PBE0 run on monoclinic ZrO2 [P21/c], Y on Zr's site finished: (−1/0) CTL above the VBM = 0.86 eV
DD-RSH-CAM run on M-LiTa3O8, point defect V_O, on the 8f position with (x, y, z) = (0.15, 0.05, 0.06) (remark: further charges may be stable) finished: (+1/+2) CTL above the VBM = 4.72 eV, (+1/+2) CTL below the CBM = 1.36 eV, (0/+1) CTL above the VBM = 4.78 eV, (0/+1) CTL below the CBM = 1.30 eV
r2SCAN with HSE06 band edges run on MgCoBO4 [Pnma], Li on Mg's site finished: (−1/0) CTL above the VBM = 1.93 eV, (−1/0) CTL below the CBM = 2.47 eV
HSE06 run on luzonite Ga3AlAs4 [P-43m], point defect Mg_Ga finished: (−1/0) CTL above the VBM = 0.04 eV, (−1/0) CTL below the CBM = 1.62 eV
PBE0 run on α-quartz SiO2 [P3_221], Ga_Si–Sn_Si pair (remark: some electrons of Ga_Si–Sn_Si(-2) may be the host's own) finished: (−2/−1) CTL above the VBM = 7.60 eV
r2SCAN with HSE06 band edges run on CaH2P2O7 [C2/c], point defect Na_Ca (remark: further charges may be stable) finished: (−1/0) CTL above the VBM = 2.45 eV, (−1/0) CTL below the CBM = 5.25 eV
PBE0 run on wurtzite AlN [P6_3mc], C_N–V_Al pair (remark: C_N–v_Al(+3) can rearrange into a lower defect; C_N–v_Al(+3) may not be converged; C_N–v_Al(+2) can rearrange into a lower defect; C_N–v_Al(+2) may not be converged; C_N–v_Al can rearrange into a lower defect) finished: (+2/+3) CTL above the VBM = 1.29 eV
DD-RSH-CAM run on BaSrO2 [R-3m], point defect Li_Sr finished: (0/+1) CTL above the VBM = 1.80 eV, (0/+1) CTL below the CBM = 3.57 eV, (−1/0) CTL above the VBM = 1.90 eV, (−1/0) CTL below the CBM = 3.47 eV
r2SCAN with HSE06 band edges run on Ba2YHO3 [P4/nmm], O vacancy, site 2c at 0.25 0.25 0.92 (remark: further charges may be stable) finished: (+1/+2) CTL above the VBM = 2.90 eV, (+1/+2) CTL below the CBM = 1.69 eV, (0/+1) CTL above the VBM = 3.57 eV, (0/+1) CTL below the CBM = 1.02 eV
HSE06 run on double perovskite Ba2MgWO6 [Fm-3m], interstitial H (remark: further charges may be stable) finished: (0/+1) CTL above the VBM = 3.75 eV, (0/+1) CTL below the CBM = 0.57 eV
DD-RSH-CAM run on beta-SbO2 [C2/c], C on O's site, site 8f at 0.19 0.45 0.68 finished: (−1/0) CTL above the VBM = 2.31 eV, (−1/0) CTL below the CBM = 1.93 eV, (−2/−1) CTL above the VBM = 2.64 eV, (−2/−1) CTL below the CBM = 1.60 eV
HSE06 run on Mg3HgSe4 [P-43m], point defect N_Se finished: (−1/+1) CTL above the VBM = 0.73 eV, (−1/+1) CTL below the CBM = 1.60 eV
HSE06 run on Au3NbTe4 [P-43m], point defect Co_Nb finished: (−1/0) CTL above the VBM = 0.18 eV, (−1/0) CTL below the CBM = 1.39 eV, (−3/−1) CTL above the VBM = 0.61 eV, (−3/−1) CTL below the CBM = 0.97 eV
HSE06 run on CaY2O4 [Cmcm], F on O's site, site 4c at 0 0.47 0.25 (remark: further charges may be stable) finished: (0/+1) CTL above the VBM = 4.70 eV, (0/+1) CTL below the CBM = 0.02 eV
HSE06 run on Lu2Mo3O12 [Pbcn], Zr on Lu's site (remark: further charges may be stable) finished: (0/+1) CTL above the VBM = 4.94 eV, (0/+1) CTL below the CBM = 0.54 eV
HSE06 run on Ca3Al2As4 [C2/c], point defect V_Al finished: (−3/−1) CTL above the VBM = 0.76 eV, (−3/−1) CTL below the CBM = 0.97 eV